First-principles data

compound	symmetry	theory	result
orthorhombic (NH₄)₂VOF₄	Pna2₁, no. 33	r2SCAN+U+rVV10	44 component of the elastic stiffness tensor in Voigt notation 22.0 GPa; 55 component of the elastic stiffness tensor in Voigt notation 15.7 GPa; 66 component of the elastic stiffness tensor in Voigt notation 24.4 GPa
monoclinic Sm₂CoGe₂	C2/m, no. 12	r2SCAN meta-GGA	44 component of the elastic stiffness tensor in Voigt notation 62.5 GPa; 55 component of the elastic stiffness tensor in Voigt notation 45.1 GPa; 66 component of the elastic stiffness tensor in Voigt notation 63.7 GPa; 15 component of the elastic stiffness tensor in Voigt notation -10.4 GPa; 25 component of the elastic stiffness tensor in Voigt notation 3.8 GPa; 35 component of the elastic stiffness tensor in Voigt notation 6.0 GPa
Li2CrCl4	C2/c	r2SCAN+U	46 component of the elastic stiffness tensor in Voigt notation -0.1 GPa
SrAu4	C2/m	r2SCAN meta-GGA	44 component of the elastic stiffness tensor in Voigt notation 8.8 GPa; 55 component of the elastic stiffness tensor in Voigt notation 24.8 GPa; 66 component of the elastic stiffness tensor in Voigt notation 16.9 GPa; 15 component of the elastic stiffness tensor in Voigt notation -12.7 GPa; 25 component of the elastic stiffness tensor in Voigt notation 7.9 GPa; 35 component of the elastic stiffness tensor in Voigt notation -18.4 GPa